Simulation summary

Task: estimate the r2SCAN with HSE06 band edges result for Pb on Bi's site in Bi6SeO12 (R-3).
Answer: ε(−1/+1) − E$_v$ 1.10 eV and E$_c$ − ε(−1/+1) 1.92 eV

Task: estimate the MS1 result for a neutral Cd-on-Po antisite defect (Cd$_\text{Po}$) in CdPo (F-43m, cubic) (32-atom supercell, Cd-rich conditions) (remark: doubtful: it includes the strain energy of another functional's geometry).
Answer: ΔE$_f$ 2.04 eV